Simulation summary

[r2SCAN] orthorhombic HfZn3(010) surface (Cmcm): work function φ = 4.6 eV
[LDA] SrPtZn (Pnma), (101) surface: work function φ = 2.7 eV
[r²SCAN+SOC] Hf2Nb2C3 (C2/m), (001) surface, 5.3 Å film: work function φ = 3.6 eV
[r2SCAN] orthorhombic LaNi2In(100) surface (Pmma), top layer a half layer of Ni, then LaNiIn: work function φ = 3.5 eV
[r2SCAN] orthorhombic MgIr2PtGe2(001) surface (Pnma): work function φ = 4.1 eV
[r²SCAN+rVV10] HfNi3Ge2 (P63/mmc), (10-10) surface, 7.0 Å film: work function φ = 4.7 eV
[r2SCAN] L12 Ni3Cu(110) surface: work function φ = 4.5 eV
[r2SCAN] Ga2VO4 (Imma), (011) surface: work function φ = 4.4 eV
[r2SCAN] tetragonal TiMo5Si2(001) surface (P-4m2), top layer Mo2Si, then Mo: work function φ = 4.6 eV
[r2SCAN] tetragonal ordered Hf0.5Ti0.5CuSi2(112) surface (P4mm), top layer Si, then TiCu2: work function φ = 4.7 eV
[r2SCAN] rhombohedral ScTiN2(10-11) surface (R-3m), top layer a half layer of Sc, then N: work function φ = 1.9 eV
[LDA] Nb2S3Te, sheet, -1.6% uniaxial strain along a shortest lattice vector (remark: doubtful): work function φ = 5.9 eV
[rev-vdW-DF2] orthorhombic Al2B3As3Sb2(010) surface (Imm2), film thickness 7.5 Å (remark: doubtful: the cells may differ in a second way, such as a distortion that only some of them made, so their differences needn't come from the stated change): work function φ = 4.5 eV
[r2SCAN] AuCu3-type YSn3(111) surface (Pm-3m): work function φ = 3.9 eV
[vdW-DF-cx] CaScSe2 (P4/nmm), (100) surface, 6.0 Å film: work function φ = 2.6 eV
[r²SCAN+rVV10] rock salt LaS(111) surface (Fm-3m), top layer La, then S: work function φ = 3.5 eV [expt.: LaS (phase not stated): work function = 3.73 eV (1500 K, thermionic emission)]
[r2SCAN] orthorhombic WNiBe(102) surface (Pnma), spin-restricted: work function φ = 4.8 eV
[r2SCAN] tetragonal AuSn3Se2(110) surface (I4/mmm): work function φ = 4.1 eV
[r2SCAN] L21 SmCu2In(110) surface, top layer SmCu2In, then SmCu2In: work function φ = 3.4 eV
[PBEsol] rhombohedral Sc4AgCu2Ga(10-10) surface (R-3m), film thickness 5.4 Å: work function φ = 3.6 eV
[HSE06] orthorhombic La2Rh2Au(110) surface (Cmmm), film thickness 3.8 Å (remark: doubtful): work function φ = 2.6 eV
[r2SCAN] Zr3TiN4 (P-3m1), (10-11) surface: work function φ = 3.2 eV
[r2SCAN] rhombohedral CaAg4Sb2(10-14) surface (R-3m), top layer Ag, then Ag and Sb: work function φ = 4.0 eV
[r2SCAN] monoclinic MoRuGe4(100) surface (P21/m), film thickness 6.3 Å: work function φ = 4.7 eV